When N4 Ti5 (No. 166) is calculated with PBEsol, the unit cell volume (hexagonal axes, 27 atoms) is 276.6 Å³. We ran r2SCAN on PbRh2(SeO3)4 (P1) and found that its cell volume V (Z = 1) is 267.5 Å³ and its volume per atom is 14.08 Å³. When Al2 In1 O6 Sc1 (No. 146) is calculated with PBEsol, the cell volume V (hexagonal axes) is 299.7 Å³ and the number of formula units Z is 3. When MgAu2Al (Cm) is calculated with PET-OMAD-S (machine-learned potential), the cell volume (8 atoms) is 134.0 Å³. When Na3 O4 Rb2 Tl1 (No. 72) is calculated with r2SCAN, the cell volume is 765.2 Å³ and the number of atoms in the cell is 40. We ran r2SCAN on Cs2 Mn3 Te4 (No. 72) and found that its unit cell volume (Z = 4) is 1297 Å³. We ran HSE06+D3 on Bi2 Pb1 Se2 Te2 (No. 62) and found that its conventional cell volume (Z = 4) is 808.4 Å³ and its volume per atom is 28.87 Å³. We ran PET-OMat-S (machine-learned potential) on Al7 Pd3 (No. 229) and found that its volume of the unit cell is 676.9 Å³ and its number of atoms in the cell is 40.